Mg3SnTe4 (space group I-42m) by r2SCAN => effective mass of electrons 0.53 m₀
Li2TlTaS4 (space group I-42m) by r2SCAN => effective mass of electrons 1.10 m₀
AlGaSb2O8 (space group P2) by r2SCAN => effective mass of electrons 0.27 m₀
Rb3Tl3CdF8 (space group R-3m, rhombohedral) by r2SCAN => effective mass of electrons 0.54 m₀
BaCaCdP2 (space group Cmc21) by r²SCAN+rVV10 => effective mass of electrons 0.40 m₀
Au(AsF6)F (space group Imma) by r2SCAN => effective mass of electrons 3.90 m₀
Fr2ICl (space group R-3m, rhombohedral) by r²SCAN+rVV10 => effective mass of electrons 0.34 m₀
C12H10MnN2O6 (space group C2/c, monoclinic) by r²SCAN+rVV10 => effective mass of electrons 47.00 m₀